DFT results

We ran BLYP on TaPd [#129] and found that its mean atomic volume is 17.4 Å^3/atom.
When Na2NpN3 [#12] is calculated with DFT-r2SCAN, the VB1–VB2 splitting is 0.26 eV.